Computed values

B2CoV (I-4m2, No. 119) was studied in GGA-PBEsol, where its unit cell volume (Z = 4) equals 131.7 Å³.
Pt4Ru (I4/m, No. 87) was studied in LDA, where its unit cell volume equals 143.5 Å³ and its number of formula units Z equals 2.
CO2 (C2, No. 5) was studied in SevenNet-l3i5 (machine-learned potential), where its unit cell volume (24 atoms) equals 227.5 Å³.
Within rev-vdW-DF2, SbGaSe2Te (Cm) is found to have a volume of the unit cell of 525.6 Å³ and a number of atoms in the cell of 20.
Within WC, CsH2N (P21/m) is found to have a volume of the unit cell (Z = 2) of 135.7 Å³.
Within GGA-PBEsol, AgAuBiSe3 (P2_1/m, No. 11) is found to have a cell volume V (12 atoms) of 286.2 Å³.
Within r²SCAN, K4Pt2SeS3 (C2) is found to have a cell volume V of 498.1 Å³, a number of formula units Z of 2 and a volume per atom of 24.90 Å³.
Within r2SCAN+rVV10, S2Sn (I4/mcm, No. 140) is found to have a cell volume V (Z = 4) of 266.6 Å³ and a volume per atom of 22.22 Å³.
Within HSE06+D3, S2Si (I4_122, No. 98) is found to have a unit-cell volume of 501.6 Å³ and a number of atoms in the cell of 24.
wurtzite SeZn was studied in Stillinger-Weber (force field), where its unit cell volume (Z = 2) equals 91.09 Å³ and its volume per atom equals 22.77 Å³.
Within SevenNet-0+D3(BJ) (machine-learned potential), AlBiCl6 (P312, No. 149) is found to have a volume of the unit cell of 221.2 Å³ and a number of formula units Z of 1.
C3Hf2Zr (Immm, No. 71) was studied in GGA-PBEsol, where its cell volume V equals 148.6 Å³ and its number of formula units Z equals 2.